DFT results

The (0 1 0) face of SrPdIn$_{2}$ [Cmcm] was studied in RPBE, where its CO adsorption energy using the revised PBE functional of Hammer, Hansen and Nørskov equals -0.46 eV.